monoclinic F in No. 12
functional: HSE06+D3(BJ)
conventional cell volume: 73.93 Å³
number of atoms in the cell: 4

orthorhombic Na$_2$BiSbO$_6$ in No. 34
functional: DFT-r2SCAN
unit-cell volume (20 atoms): 262.6 Å³

orthorhombic Pb$_3$SnTi$_2$O$_9$ in No. 25
functional: PET-OMat-S (machine-learned potential)
unit cell volume: 218.8 Å³
number of atoms in the cell: 15
volume per atom: 14.58 Å³

ReMo3S4Se4 in P3m1
functional: PBE+D3(BJ)
unit cell volume: 219.0 Å³
number of atoms in the cell: 12

thiospinel NiRh$_2$S$_4$
functional: DFT (LDA)
conventional cell volume (Z = 8): 861.8 Å³
volume per atom: 15.39 Å³

rhombohedral BaThSb$_2$ in No. 166
functional: MACE-MPA-0 (machine-learned potential)
unit-cell volume (hexagonal axes): 456.6 Å³
number of atoms in the cell: 12
volume per atom: 38.05 Å³

monoclinic N$_2$SeS$_2$O$_2$ in No. 15
functional: DFT (LDA)
conventional cell volume (28 atoms): 448.4 Å³

Mg5Sn2O7 in C2/m
functional: DFT-PBEsol
cell volume: 345.7 Å³
number of atoms in the cell: 28